Li5PSe in P4/mmm, on the lattice of Li5PS / HSE06 / conduction-band effective mass 0.45 m_0
Rb5AsSe4Cl2 in Amm2 / r2SCAN+rVV10 / conduction-band effective mass 1.50 m_0